Calculated properties

LiNbO3-type LiTaO₃
functional: DFT (r2SCAN)
G: 92.7 GPa
Young modulus: 226 GPa
Poisson ratio (ν): 0.22
mass per unit volume: 7.45 g/cc
incompressibility K: 132 GPa
AU: 0.07
measured: shear modulus = 92.02 GPa (trigonal, 298 K, Hill average of measured adiabatic single-crystal elastic constants), Young's modulus = 200 GPa (approximate value), Poisson's ratio = 0.207 (trigonal, 298 K, Hill average of measured adiabatic single-crystal elastic constants), density = 7450 kg/m³ (single crystal, trigonal 3m), bulk modulus = 125.9 GPa (single crystal, 298 K, constant E, Reuss value from measured single-crystal elastic constants)

orthorhombic Ti₂ReNi₂Ga (Cmcm, orthorhombic)
functional: DFT (r2SCAN)
G: 60 GPa
Young modulus: 162 GPa

tetragonal CrFe₂Rh (I4̄m2, tetragonal)
functional: DFT (r2SCAN)
G: 67.6 GPa
Young modulus: 178 GPa
Poisson ratio (ν): 0.32
mass per unit volume: 8.53 g/cc
incompressibility K: 162 GPa
AU: 1.5

triclinic C₄H₁₆Br₃CeO₄ (P1̄, triclinic)
functional: r2SCAN+rVV10
G: 5.4 GPa
Young modulus: 14.3 GPa
Poisson ratio (ν): 0.33
mass per unit volume: 2.55 g/cc
incompressibility K: 12.9 GPa
AU: 2.9

rhombohedral SrYMgZr₂N₅ (R3m, rhombohedral)
functional: DFT (r2SCAN)
G: 110 GPa
Young modulus: 272 GPa

monoclinic Sr₆IrN (C2/m, monoclinic)
functional: r2SCAN+rVV10
G: 12.8 GPa
Young modulus: 31.9 GPa
Poisson ratio (ν): 0.25
mass per unit volume: 4.06 g/cc
incompressibility K: 19.5 GPa
AU: 0.97

monoclinic Sc₈As₃Se₄ (C2/m, monoclinic)
functional: DFT (r2SCAN)
G: 53.6 GPa
Young modulus: 132 GPa
Poisson ratio (ν): 0.24
mass per unit volume: 4.71 g/cc
incompressibility K: 83.5 GPa
AU: 0.56

rhombohedral Sb₄S₃ (R3̄m, rhombohedral)
functional: r2SCAN+rVV10
G: 19.2 GPa
Young modulus: 48.7 GPa
Poisson ratio (ν): 0.27
mass per unit volume: 5.23 g/cc
incompressibility K: 28.7 GPa
AU: 2.0

Sc5MgAu4 (P4/mmm)
functional: DFT (r2SCAN)
G: 37.5 GPa
Young modulus: 98.6 GPa
Poisson ratio (ν): 0.31
mass per unit volume: 8.58 g/cc
incompressibility K: 85.9 GPa
AU: 1.3

hexagonal ZrO (P-62m)
functional: DFT (r2SCAN)
G: 127 GPa
Young modulus: 317 GPa

monoclinic La₄PNS₂ (P2/m, monoclinic)
functional: DFT (r2SCAN)
G: 49.0 GPa
Young modulus: 124 GPa
Poisson ratio (ν): 0.27
mass per unit volume: 5.65 g/cc
incompressibility K: 88.4 GPa
AU: 0.71

monoclinic KCO₂N₃ (P2₁/c, monoclinic)
functional: DFT (r2SCAN)
G: 8.3 GPa
Young modulus: 21.4 GPa
Poisson ratio (ν): 0.29
mass per unit volume: 2.01 g/cc
incompressibility K: 15.3 GPa
AU: 1.3